DFT results

Ti₃CoO₇ in R-3 | PBE+U (remark: another spin order may be lower) | total spin moment per formula unit: 3.00 μB
CuNi in P4/nmm | PBEsol | net moment: 0.46 μB/formula unit
Ga₄Cd₃Ag₃Te₁₀ in R32 | r2SCAN+rVV10 | magnetic moment per formula unit: 0.00 μB
Ti₅B₆ in Cmmm | r2SCAN | net magnetic moment: 0.00 μB per formula unit
Th₂Y in I4/mmm | r2SCAN | total spin moment: 0.00 μB/formula unit
InAu₅Mn in Cm | r2SCAN | total magnetic moment: 4.4 μB/formula unit
EuPd5 in Cmmm | optPBE-vdW (remark: another spin order may be lower) | total magnetic moment: 6.54 μB per formula unit
Cr₂AlCuS₆ in R3 | LDA (remark: another spin order may be lower) | net moment per formula unit: 4.16 μB
CoSO₄F in P-1 | r2SCAN+rVV10 | magnetic moment: 0.00 μB per formula unit
MnCrFe₂ in Immm | AM05 | total magnetic moment per formula unit: 4.82 μB
Fe₄SrBaSe₈ in P4/m | PBEsol (remark: not the ground state) | net magnetic moment: 1.84 μB per formula unit
PdFeY₂C in P4/mmm | r2SCAN | total spin moment: 0.00 μB per formula unit
NiEr₂BaO₅ in Immm | HISS (remark: other calculations of this phase find no net moment) | net magnetic moment per formula unit: 8.00 μB
CaTaAsO6 in Pna21 | r2SCAN | magnetic moment: 0.00 μB/formula unit
PtCo₃ in P-6m2 | mBEEF | magnetic moment: 5.73 μB/formula unit
WTiCl₆ in C2 | r2SCAN+U | magnetic moment: 0.00 μB/formula unit
AlLa₂O₃N in I4mm | r2SCAN+D4 | magnetic moment: 0.00 μB per formula unit
Ba₃AsCl₃ in Pm-3m | r2SCAN+rVV10 | total magnetic moment per formula unit: 0.00 μB
Sc₆AsO₁₂ in R-3 | r2SCAN | magnetic moment per formula unit: 1.00 μB
Pt₃Ac in P6₃/mmc | r2SCAN | total magnetic moment per formula unit: 0.00 μB
PbBa₂GeO₅ in P2₁ | r2SCAN | magnetic moment: 0.00 μB per formula unit
Al₃Rh₃Co₂ in P4/mmm | HSE06 (remark: another spin order may be lower) | net magnetic moment per formula unit: 4.28 μB
SnRb₂As₂Se₆ in P-3 | vdW-DF3-opt2 | total spin moment: 0.00 μB/formula unit
Ca₄O₃ in P4/mmm | r2SCAN | magnetic moment: 0.00 μB/formula unit
PaBa₂S₆ in I-4m2 | r2SCAN | magnetic moment per formula unit: 0.00 μB
Sb2S5 in Ama2 | r2SCAN+rVV10 | net magnetic moment: 0.00 μB per formula unit
Cr₂MnSe₄ in Fd-3m | r2SCAN+rVV10 | magnetic moment per formula unit: 11.00 μB
LaRuFe2O6 in R3 | r2SCAN (remark: another spin order may be lower) | magnetic moment: 1.00 μB per formula unit
C15 Mg₂La | r2SCAN | net magnetic moment: 0.00 μB per formula unit
BaMo2P2 in I4/mmm | PBE | net moment per formula unit: 0.00 μB
PdRbCsC₂ in P3m1 | r2SCAN | net moment: 0.00 μB/formula unit
Ta₃Se₂S₄ in P3m1 | r2SCAN+rVV10 | net moment: 2.14 μB/formula unit